First-principles data

MnPd<sub>7</sub> (Cmmm)
functional: r²SCAN
Bader partial charge averaged over Mn sites: 0.98 e
Bader partial charge averaged over Pd sites: -0.14 e

TiIr<sub>3</sub>Ga<sub>2</sub> (P4/mmm)
functional: r²SCAN
Bader partial charge averaged over Ti sites: 1.58 e
Bader partial charge averaged over Ir sites: -1.10 e
Bader partial charge averaged over Ga sites: 0.85 e

Rb<sub>2</sub>USCl<sub>5</sub> (I4mm)
functional: r²SCAN+U
Bader partial charge averaged over Rb sites: 0.89 e
Bader partial charge averaged over U sites: 2.38 e
Bader partial charge averaged over S sites: -0.87 e
Bader partial charge averaged over Cl sites: -0.66 e

SrCa<sub>2</sub>Cu<sub>2</sub> (Cmc2<sub>1</sub>)
functional: r²SCAN+rVV10
Bader partial charge averaged over Sr sites: 1.07 e
Bader partial charge averaged over Ca sites: 0.87 e
Bader partial charge averaged over Cu sites: -1.40 e

C<sub>15</sub>H<sub>9</sub>I<sub>2</sub>N (P-1)
functional: r²SCAN+rVV10
Bader partial charge averaged over C sites: 0.03 e
Bader partial charge averaged over H sites: 0.06 e
Bader partial charge averaged over N sites: -1.31 e
Bader partial charge averaged over I sites: 0.15 e

K<sub>2</sub>PdC<sub>2</sub> (P-3m1)
functional: r²SCAN
Bader partial charge averaged over K sites: 0.79 e
Bader partial charge averaged over Pd sites: -0.29 e
Bader partial charge averaged over C sites: -0.65 e

BaSr<sub>5</sub>Pt<sub>3</sub> (P2/m)
functional: r²SCAN
Bader partial charge averaged over Ba sites: 1.05 e
Bader partial charge averaged over Sr sites: 1.14 e
Bader partial charge averaged over Pt sites: -2.25 e

Ti<sub>4</sub>CuAuN<sub>2</sub> (P-6m2)
functional: r²SCAN
Bader partial charge averaged over Ti sites: 1.51 e
Bader partial charge averaged over Cu sites: -1.07 e
Bader partial charge averaged over Au sites: -1.18 e
Bader partial charge averaged over N sites: -1.90 e

Ca<sub>2</sub>Ir<sub>2</sub>Sb (C2/c)
functional: r²SCAN
Bader partial charge averaged over Ca sites: 1.38 e
Bader partial charge averaged over Ir sites: -1.33 e
Bader partial charge averaged over Sb sites: -0.12 e

RbYb(SO<sub>4</sub>)<sub>2</sub> (P2/c)
functional: r²SCAN
Bader partial charge averaged over Rb sites: 0.92 e
Bader partial charge averaged over Yb sites: 2.28 e
Bader partial charge averaged over S sites: 4.08 e
Bader partial charge averaged over O sites: -1.42 e

YZrB<sub>4</sub> (P6/mmm)
functional: r²SCAN
Bader partial charge averaged over Y sites: 1.53 e
Bader partial charge averaged over Zr sites: 1.73 e
Bader partial charge averaged over B sites: -0.82 e

C<sub>9</sub>H<sub>10</sub>ClNO<sub>3</sub> (Cc)
functional: r²SCAN+rVV10
Bader partial charge averaged over C sites: 0.29 e
Bader partial charge averaged over H sites: 0.27 e
Bader partial charge averaged over O sites: -1.22 e
Bader partial charge averaged over N sites: -1.30 e
Bader partial charge averaged over Cl sites: -0.28 e

ordered Mg<sub>0.5</sub>Zn<sub>0.5</sub>Te (Pna2<sub>1</sub>)
functional: r²SCAN+rVV10
Bader partial charge averaged over Mg sites: 1.60 e
Bader partial charge averaged over Zn sites: 0.62 e
Bader partial charge averaged over Te sites: -1.11 e

NiRhIrPt (P4mm)
functional: r²SCAN
Bader partial charge averaged over Ni sites: 0.36 e
Bader partial charge averaged over Rh sites: 0.15 e
Bader partial charge averaged over Ir sites: -0.18 e
Bader partial charge averaged over Pt sites: -0.33 e

In<sub>3</sub>PuS<sub>6</sub> (P2<sub>1</sub>/m)
functional: r²SCAN
Bader partial charge averaged over In sites: 1.44 e
Bader partial charge averaged over Pu sites: 1.84 e
Bader partial charge averaged over S sites: -1.03 e

Ca<sub>5</sub>Al<sub>2</sub>Bi<sub>6</sub> (Pbam)
functional: r²SCAN+rVV10
Bader partial charge averaged over Ca sites: 1.39 e
Bader partial charge averaged over Al sites: 1.27 e
Bader partial charge averaged over Bi sites: -1.58 e

Y<sub>5</sub>In<sub>2</sub>Bi (I4/mcm)
functional: r²SCAN
Bader partial charge averaged over Y sites: 1.31 e
Bader partial charge averaged over In sites: -2.08 e
Bader partial charge averaged over Bi sites: -2.09 e

YRh3B2 (P6/mmm)
functional: r²SCAN
Bader partial charge averaged over Y sites: 1.75 e
Bader partial charge averaged over Rh sites: -0.51 e
Bader partial charge averaged over B sites: -0.10 e

BaCa<sub>2</sub>MoN<sub>4</sub> (Pbca)
functional: r²SCAN
Bader partial charge averaged over Ba sites: 1.43 e
Bader partial charge averaged over Ca sites: 1.50 e
Bader partial charge averaged over Mo sites: 2.05 e
Bader partial charge averaged over N sites: -1.62 e

KTi(SO4)2·H2O (P21/m)
functional: r²SCAN+U
Bader partial charge averaged over K sites: 0.90 e
Bader partial charge averaged over Ti sites: 2.17 e
Bader partial charge averaged over H sites: 0.66 e
Bader partial charge averaged over S sites: 4.09 e
Bader partial charge averaged over O sites: -1.40 e

Er<sub>2</sub>Ru<sub>3</sub>Ge<sub>5</sub> (Ibam)
functional: r²SCAN
Bader partial charge averaged over Er sites: 1.67 e
Bader partial charge averaged over Ru sites: -0.76 e
Bader partial charge averaged over Ge sites: -0.21 e

NdCoAl<sub>4</sub> (Pmma)
functional: r²SCAN
Bader partial charge averaged over Nd sites: 1.26 e
Bader partial charge averaged over Co sites: -4.27 e
Bader partial charge averaged over Al sites: 0.75 e

FeS2O6 (P-1)
functional: r²SCAN+U
Bader partial charge averaged over Fe sites: 1.60 e
Bader partial charge averaged over S sites: 3.28 e
Bader partial charge averaged over O sites: -1.36 e

Ba<sub>8</sub>N<sub>2</sub>S (C2/m)
functional: r²SCAN+rVV10
Bader partial charge averaged over Ba sites: 0.66 e
Bader partial charge averaged over N sites: -1.87 e
Bader partial charge averaged over S sites: -1.51 e